- karrooite (MgTi2O5) in Cmcm, interstitial Mg: r²SCAN with HSE06 band edges (remark: further charges may be stable) ZPL energy for hole capture by the +1 charge state 3.99 eV, Franck–Condon shift for hole capture at charge +1 0.60 eV, average phonon energy for hole capture in charge state +1 82 meV, S (Huang–Rhys, lower bound) for h⁺ capture at q = +1 7.3, classical barrier ΔEb for non-radiative hole capture in the +1 charge state 4.81 eV, luminescence band maximum for radiative capture of a hole by the defect with charge +1 3.39 eV
- Rh2ZnSe4 in Fd-3m, no. 227, manganese substituting for rhodium: r²SCAN with HSE06 band edges zero-phonon line energy E_ZPL for capture of an electron by the defect with charge +1 0.75 eV, Franck-Condon shift dFC for capture of an electron by a center of charge +1 0.11 eV, mean phonon energy ħω for electron capture at q = +1 22 meV, emission peak energy for radiative electron capture in charge state +1 0.65 eV
- Mo3BaO10 in P21/c, no. 14, barium self-interstitial: r²SCAN with HSE06 band edges (remark: further charges may be stable) ZPL energy for hole capture by the +1 charge state 2.75 eV, Franck–Condon shift for hole capture at charge +1 0.65 eV, average phonon energy for hole capture in charge state +1 86 meV, classical barrier ΔEb for non-radiative hole capture in the +1 charge state 1.69 eV, luminescence band maximum for radiative capture of a hole by the defect with charge +1 2.10 eV, emission linewidth at 300 K for hole capture by the +1 charge state 0.58 eV
- rhombohedral NbLiO3 in R3c, no. 161, antisite niobium on the lithium sublattice: DFT-HSE06 ZPL energy for hole capture by the +3 charge state 3.75 eV, Franck–Condon shift for hole capture at charge +3 1.03 eV, average phonon energy for hole capture in charge state +3 77 meV, S (Huang–Rhys, lower bound) for h⁺ capture at q = +3 13.4, classical barrier ΔEb for non-radiative hole capture in the +3 charge state 1.78 eV, luminescence band maximum for radiative capture of a hole by the defect with charge +3 2.71 eV
- MgTi2O10P2 in P21/c, no. 14, titanium self-interstitial: r²SCAN with HSE06 band edges (remark: further charges may be stable) zero-phonon line energy E_ZPL for capture of an electron by the defect with charge +3 2.62 eV, Franck-Condon shift dFC for capture of an electron by a center of charge +3 0.70 eV, mean phonon energy ħω for electron capture at q = +3 80 meV, Huang–Rhys factor (lower bound) for electron capture in the +3 charge state 8.8, emission peak energy for radiative electron capture in charge state +3 1.92 eV
- Sn3O4 in P21/c, no. 14, fluorine substituting for oxygen, site multiplicity 4, Wyckoff letter e, coordinates 0.23 0.68 0.5: r²SCAN+rVV10 with HSE06 band edges ZPL energy for hole capture by the -1 charge state 1.85 eV, Franck–Condon shift for hole capture at charge -1 1.17 eV, luminescence band maximum for radiative capture of a hole by the defect with charge -1 0.68 eV, emission linewidth at 300 K for hole capture by the -1 charge state 0.61 eV
- tungstenite (WS2) in P63/mmc, no. 194, sulfur vacancy: DFT-HSE06 ZPL energy for hole capture by the -1 charge state 1.18 eV, Franck–Condon shift for hole capture at charge -1 0.10 eV, average phonon energy for hole capture in charge state -1 24 meV, S (Huang–Rhys, lower bound) for h⁺ capture at q = -1 4.1, classical barrier ΔEb for non-radiative hole capture in the -1 charge state 2.95 eV, luminescence band maximum for radiative capture of a hole by the defect with charge -1 1.08 eV
- TiZrBa2O6 in Fm-3m, no. 225, antisite zirconium on the barium sublattice: r²SCAN with HSE06 band edges (remark: further charges may be stable) ZPL energy for hole capture by the +1 charge state 3.68 eV, Franck–Condon shift for hole capture at charge +1 0.81 eV, average phonon energy for hole capture in charge state +1 78 meV, S (Huang–Rhys, lower bound) for h⁺ capture at q = +1 10.4, classical barrier ΔEb for non-radiative hole capture in the +1 charge state 2.53 eV, luminescence band maximum for radiative capture of a hole by the defect with charge +1 2.86 eV
- beta-AgVO3 in Cm, Mo on V's site, site 2a at 0.42 0 0.64: r²SCAN with HSE06 band edges ZPL energy for hole capture by the 0 charge state 2.20 eV, Franck–Condon shift for hole capture at charge 0 0.30 eV, average phonon energy for hole capture in charge state 0 72 meV, luminescence band maximum for radiative capture of a hole by the defect with charge 0 1.89 eV
- DyTlSe2 in R-3m, no. 166, zirconium substituting for dysprosium: r²SCAN+rVV10 with HSE06 band edges ZPL energy for hole capture by the 0 charge state 0.99 eV, Franck–Condon shift for hole capture at charge 0 0.24 eV, average phonon energy for hole capture in charge state 0 20 meV, S (Huang–Rhys, lower bound) for h⁺ capture at q = 0 12.0, classical barrier ΔEb for non-radiative hole capture in the 0 charge state 0.58 eV, luminescence band maximum for radiative capture of a hole by the defect with charge 0 0.75 eV
- ZrO2 in P42/nmc, no. 137, molybdenum substituting for zirconium: DFT-HSE06 zero-phonon line energy E_ZPL for capture of an electron by the defect with charge +2 2.98 eV, Franck-Condon shift dFC for capture of an electron by a center of charge +2 1.07 eV, mean phonon energy ħω for electron capture at q = +2 90 meV, Huang–Rhys factor (lower bound) for electron capture in the +2 charge state 11.9, classical energy barrier to non-radiative electron capture by the defect in charge state +2 0.85 eV, emission peak energy for radiative electron capture in charge state +2 1.91 eV
- wurtzite ZnO in P63mc, no. 186, nitrogen interstitial defect: DFT-HSE06 (remark: further charges may be stable) ZPL energy for hole capture by the 0 charge state 1.93 eV, Franck–Condon shift for hole capture at charge 0 1.08 eV, average phonon energy for hole capture in charge state 0 97 meV, S (Huang–Rhys, lower bound) for h⁺ capture at q = 0 11.2, classical barrier ΔEb for non-radiative hole capture in the 0 charge state 0.17 eV, luminescence band maximum for radiative capture of a hole by the defect with charge 0 0.85 eV
- Ruddlesden–Popper Ti2Nd2O5S2, nitrogen substituting for sulfur: r²SCAN with HSE06 band edges (remark: further charges may be stable) zero-phonon line energy E_ZPL for capture of an electron by the defect with charge 0 1.82 eV, Franck-Condon shift dFC for capture of an electron by a center of charge 0 0.83 eV, mean phonon energy ħω for electron capture at q = 0 55 meV, Huang–Rhys factor (lower bound) for electron capture in the 0 charge state 15.1, classical energy barrier to non-radiative electron capture by the defect in charge state 0 0.29 eV, emission peak energy for radiative electron capture in charge state 0 0.98 eV
- Cu2AgPSe4 in I-42m, no. 121, terbium substituting for silver: r²SCAN with HSE06 band edges (remark: further charges may be stable) zero-phonon line energy E_ZPL for capture of an electron by the defect with charge +2 0.63 eV, Franck-Condon shift dFC for capture of an electron by a center of charge +2 0.18 eV, mean phonon energy ħω for electron capture at q = +2 16 meV, Huang–Rhys factor (lower bound) for electron capture in the +2 charge state 11.1, classical energy barrier to non-radiative electron capture by the defect in charge state +2 0.28 eV, emission peak energy for radiative electron capture in charge state +2 0.45 eV
- TiHfO4 in P-1, no. 2, hydrogen interstitial defect: DD-RSH-CAM (remark: further charges may be stable) ZPL energy for hole capture by the 0 charge state 3.95 eV, Franck–Condon shift for hole capture at charge 0 1.01 eV, average phonon energy for hole capture in charge state 0 84 meV, S (Huang–Rhys, lower bound) for h⁺ capture at q = 0 12.1
- MoSeS in P-3m1, Ni on Mo's site: r²SCAN+rVV10 with HSE06 band edges (remark: further charges may be stable) zero-phonon line energy E_ZPL for capture of an electron by the defect with charge 0 0.72 eV, Franck-Condon shift dFC for capture of an electron by a center of charge 0 0.07 eV, emission peak energy for radiative electron capture in charge state 0 0.65 eV, spectral width of the emission at T = 300 K (e⁻ capture, initial q = 0) 0.14 eV
- BaGeOF4 in Pbcm, no. 57, fluorine vacancy, site multiplicity 8, Wyckoff letter e, coordinates 0.32 0.58 0.52: r²SCAN with HSE06 band edges (remark: further charges may be stable) ZPL energy for hole capture by the -1 charge state 3.95 eV, Franck–Condon shift for hole capture at charge -1 2.10 eV, average phonon energy for hole capture in charge state -1 47 meV, S (Huang–Rhys, lower bound) for h⁺ capture at q = -1 45.1, classical barrier ΔEb for non-radiative hole capture in the -1 charge state 0.41 eV, luminescence band maximum for radiative capture of a hole by the defect with charge -1 1.85 eV
- Au2SrS2 in I41/amd, no. 141, phosphorus substituting for sulfur: r²SCAN+rVV10 with HSE06 band edges zero-phonon line energy E_ZPL for capture of an electron by the defect with charge 0 1.45 eV, Franck-Condon shift dFC for capture of an electron by a center of charge 0 0.28 eV, mean phonon energy ħω for electron capture at q = 0 27 meV, Huang–Rhys factor (lower bound) for electron capture in the 0 charge state 10.4, classical energy barrier to non-radiative electron capture by the defect in charge state 0 1.22 eV, emission peak energy for radiative electron capture in charge state 0 1.17 eV
- 2H-WTe2, vanadium substituting for tungsten: r²SCAN+rVV10 with HSE06 band edges zero-phonon line energy E_ZPL for capture of an electron by the defect with charge 0 0.91 eV, Franck-Condon shift dFC for capture of an electron by a center of charge 0 0.01 eV, emission peak energy for radiative electron capture in charge state 0 0.90 eV, spectral width of the emission at T = 300 K (e⁻ capture, initial q = 0) 0.05 eV
- Zn3P2S8 in P-4n2, no. 118, zinc vacancy, on the 2a site, fractional coordinates 0, 0, 0: r²SCAN with HSE06 band edges (remark: further charges may be stable) zero-phonon line energy E_ZPL for capture of an electron by the defect with charge -1 2.39 eV, Franck-Condon shift dFC for capture of an electron by a center of charge -1 0.61 eV, mean phonon energy ħω for electron capture at q = -1 35 meV, Huang–Rhys factor (lower bound) for electron capture in the -1 charge state 17.5, classical energy barrier to non-radiative electron capture by the defect in charge state -1 1.30 eV, emission peak energy for radiative electron capture in charge state -1 1.78 eV
- ZnInGaO4 in R3m, interstitial N: r²SCAN with HSE06 band edges (remark: further charges may be stable) zero-phonon line energy E_ZPL for capture of an electron by the defect with charge +3 1.68 eV
- TiSn7O16 in Immm, Nb on Ti's site: r²SCAN with HSE06 band edges (remark: further charges may be stable) ZPL energy for hole capture by the 0 charge state 2.62 eV, Franck–Condon shift for hole capture at charge 0 0.74 eV, average phonon energy for hole capture in charge state 0 81 meV, S (Huang–Rhys, lower bound) for h⁺ capture at q = 0 9.2, luminescence band maximum for radiative capture of a hole by the defect with charge 0 1.88 eV
- Al2Mo3O12 in Pbcn, F on O's site, site 8d at 0.24 0.18 0.49: r²SCAN with HSE06 band edges (remark: further charges may be stable) ZPL energy for hole capture by the 0 charge state 3.67 eV, Franck–Condon shift for hole capture at charge 0 1.42 eV, average phonon energy for hole capture in charge state 0 68 meV, S (Huang–Rhys, lower bound) for h⁺ capture at q = 0 20.7, classical barrier ΔEb for non-radiative hole capture in the 0 charge state 0.89 eV, luminescence band maximum for radiative capture of a hole by the defect with charge 0 2.25 eV
- C2H4K2N2O5 in P21/c, N vacancy, site 4e at 0.26 0.51 0.52: r²SCAN+rVV10 with HSE06 band edges zero-phonon line energy E_ZPL for capture of an electron by the defect with charge +1 2.89 eV, Franck-Condon shift dFC for capture of an electron by a center of charge +1 1.24 eV, mean phonon energy ħω for electron capture at q = +1 112 meV, classical energy barrier to non-radiative electron capture by the defect in charge state +1 0.55 eV, emission peak energy for radiative electron capture in charge state +1 1.65 eV, spectral width of the emission at T = 300 K (e⁻ capture, initial q = +1) 0.89 eV
- SrMg3SiN4 in I41/a, Co on Mg's site, site 16f at 0.02 0.41 0.56: r²SCAN with HSE06 band edges zero-phonon line energy E_ZPL for capture of an electron by the defect with charge +1 2.46 eV, Franck-Condon shift dFC for capture of an electron by a center of charge +1 0.70 eV, mean phonon energy ħω for electron capture at q = +1 77 meV, Huang–Rhys factor (lower bound) for electron capture in the +1 charge state 9.1, classical energy barrier to non-radiative electron capture by the defect in charge state +1 1.11 eV, emission peak energy for radiative electron capture in charge state +1 1.76 eV
- Cu2ZnSnSeS3 in P1, Mn on Sn's site: r²SCAN with HSE06 band edges (remark: further charges may be stable) ZPL energy for hole capture by the -1 charge state 0.70 eV, Franck–Condon shift for hole capture at charge -1 0.08 eV, luminescence band maximum for radiative capture of a hole by the defect with charge -1 0.62 eV, emission linewidth at 300 K for hole capture by the -1 charge state 0.15 eV
- PdZnLa2O6 in P21/c, no. 14, antisite palladium on the lanthanum sublattice: r²SCAN with HSE06 band edges zero-phonon line energy E_ZPL for capture of an electron by the defect with charge +1 1.61 eV, Franck-Condon shift dFC for capture of an electron by a center of charge +1 0.88 eV, mean phonon energy ħω for electron capture at q = +1 38 meV, Huang–Rhys factor (lower bound) for electron capture in the +1 charge state 23.0, classical energy barrier to non-radiative electron capture by the defect in charge state +1 0.15 eV, emission peak energy for radiative electron capture in charge state +1 0.73 eV
- Au2Se3O10 in Cmc21, no. 36, gold self-interstitial: r²SCAN+rVV10 with HSE06 band edges (remark: further charges may be stable) zero-phonon line energy E_ZPL for capture of an electron by the defect with charge +2 2.06 eV, Franck-Condon shift dFC for capture of an electron by a center of charge +2 0.40 eV, mean phonon energy ħω for electron capture at q = +2 49 meV, classical energy barrier to non-radiative electron capture by the defect in charge state +2 1.74 eV, emission peak energy for radiative electron capture in charge state +2 1.66 eV, spectral width of the emission at T = 300 K (e⁻ capture, initial q = +2) 0.38 eV
- Na2HfSi2O7 in P-1, Hf on Na's site, site 2i at 0.26 0.15 0.51: r²SCAN with HSE06 band edges (remark: further charges may be stable) ZPL energy for hole capture by the +2 charge state 4.25 eV, Franck–Condon shift for hole capture at charge +2 1.12 eV, average phonon energy for hole capture in charge state +2 71 meV, S (Huang–Rhys, lower bound) for h⁺ capture at q = +2 15.7, classical barrier ΔEb for non-radiative hole capture in the +2 charge state 2.18 eV, luminescence band maximum for radiative capture of a hole by the defect with charge +2 3.13 eV
- PmPr2Cs3S6 in C2/m, no. 12, zirconium substituting for praseodymium: r²SCAN+rVV10 with HSE06 band edges (remark: further charges may be stable) ZPL energy for hole capture by the 0 charge state 2.64 eV, Franck–Condon shift for hole capture at charge 0 0.36 eV, average phonon energy for hole capture in charge state 0 32 meV, S (Huang–Rhys, lower bound) for h⁺ capture at q = 0 11.3, classical barrier ΔEb for non-radiative hole capture in the 0 charge state 3.68 eV, luminescence band maximum for radiative capture of a hole by the defect with charge 0 2.29 eV
- rhombohedral BaTiO3 in R3m, F on O's site: DFT-HSE06 (remark: further charges may be stable) ZPL energy for hole capture by the 0 charge state 3.47 eV, Franck–Condon shift for hole capture at charge 0 1.12 eV, average phonon energy for hole capture in charge state 0 76 meV, S (Huang–Rhys, lower bound) for h⁺ capture at q = 0 14.7, classical barrier ΔEb for non-radiative hole capture in the 0 charge state 1.23 eV, luminescence band maximum for radiative capture of a hole by the defect with charge 0 2.35 eV
- MgGeN2 in Cm, no. 8, antisite nitrogen on the germanium sublattice, on the 2a site, fractional coordinates 0.5, 0, 0.51: r²SCAN with HSE06 band edges ZPL energy for hole capture by the -1 charge state 1.76 eV, Franck–Condon shift for hole capture at charge -1 0.59 eV, average phonon energy for hole capture in charge state -1 89 meV, S (Huang–Rhys, lower bound) for h⁺ capture at q = -1 6.6, classical barrier ΔEb for non-radiative hole capture in the -1 charge state 0.59 eV, luminescence band maximum for radiative capture of a hole by the defect with charge -1 1.17 eV